DySnGe (Cmcm) / r²SCAN (remark: without LO-TO splitting) / highest zone-center phonon: 202 cm⁻¹